DFT results

Calculations on Y4CuTe3 (space group Cmmm) with Boltzmann equation in the hybrid HSE06 (remark: without scattering by electrons; metallic, and in good metals electrons carry most of the heat; the lattice part leaves out scattering by electrons, so may be too high) yield a HSE06 Boltzmann-transport lattice thermal conductivity anisotropy (highest/lowest direction) at 300 K of 1.29, a lowest directional lattice thermal conductivity at 300 K from the Boltzmann transport equation with HSE06 of 6.38 W m⁻¹ K⁻¹ and a κl,avg (HSE06, T = 300 K) of 7.42 W m⁻¹ K⁻¹.